TlTmSe2 (space group No. 166) | r²SCAN+rVV10 | B/G: 1.69 | longitudinal acoustic velocity: 3.29 km s⁻¹ | transverse sound velocity: 1.89 km s⁻¹ | mean sound speed: 2.10 km s⁻¹ | θD: 207 K | κL,min: 0.43 W m⁻¹ K⁻¹
barium hydride iodide (BaHI) (space group No. 129) | HSE06 | theoretical energy gap: 3.65 eV
Sm3Ti3O8Se2 (space group No. 11) | r²SCAN+U | average volume of samarium atoms by Bader partitioning: 16.0 Å³ | average volume of titanium atoms by Bader partitioning: 7.6 Å³ | average volume of oxygen atoms by Bader partitioning: 13.2 Å³ | average volume of selenium atoms by Bader partitioning: 31.3 Å³
K2AuCuSe2 (space group No. 12) | SevenNet-0 (machine-learned potential) | lowest optical-branch frequency at the BZ center (negative for an imaginary mode): 21.86 1/cm
SrNiSi (space group P213) | HSE06 | theoretical energy gap: 0.00 eV
La3AgO6 (space group No. 10), O_i, chemical potentials set by the host's decomposition products | r²SCAN with HSE06 band edges | formation energy in the 0 charge state with the Fermi level at the valence band maximum: 1.74 eV | formation energy in the -1 charge state with the Fermi level at the valence band maximum: 3.33 eV | formation energy in the -2 charge state with the Fermi level at the valence band maximum: 5.26 eV
zinc-blende GeSi (space group F-43m), interstitial N | r²SCAN with HSE06 band edges | full width at half maximum of the emission band at 300 K for hole capture at charge -1: 0.25 eV
La2AgPdO6 (space group P-1) | HSE06 | size of the largest magnetic moment inside any silver atomic sphere: 0.44 Bohr magnetons | size of the largest magnetic moment inside any oxygen atomic sphere: 0.13 Bohr magnetons